First-principles data

| compound | space group | system | theory | result |
|---|---|---|---|---|
| TlClO3 | #160 | - | DFT-r2SCAN | rate of change of the band gap with pressure 68.5 meV/GPa; computed bandgap volume deformation potential αV -1.50 eV; computed dE_g^dir/d ln V 0.34 eV; bulk modulus 22.0 GPa |
| SrBAsO5 | P3121 | - | DFT-r2SCAN | compression modulus 92 GPa |
| Cr3Fe3GeAs2(10-10) surface | #189 | 20.4 Å film | DFT-PBEsol | mean nearest-neighbor separation 2.344 Å; film thickness measured between the outermost atomic centers 19.18 Å; minimum nearest-neighbour distance 2.255 Å |
| Na3AlH6 | P21/c | - | DFT-HSE06 | computed Eg (direct) 4.00 eV; computed band gap with SOC 4.00 eV |
| TlPdScCl6 | #149 | - | r2SCAN+rVV10 | hull distance 59 meV per atom; E_coh per atom 3.68 eV atom⁻¹; volumetric mass density 3.74 g/cm³; formation energy per atom including spin-orbit coupling -1.560 eV atom⁻¹ |
| BaMn3Cr4O12 | #204 | - | r2SCAN+U | modulus of rigidity 96.4 GPa; elastic modulus (E) 251 GPa; Poisson's coefficient ν 0.30; volumetric mass density 5.68 g/cm³; bulk modulus 211 GPa; universal anisotropy 0.05 |
| RbCuPu2S4 | #63 | - | DFT-r2SCAN | max. atomic-sphere spin moment ms 4.71 μ_B |
| BaTiN2 | P4/nmm | - | HSE06+SOC | intrinsic electrical conductivity divided by the relaxation time at 900 K 0.00041 ×10¹⁸ per Ω m s |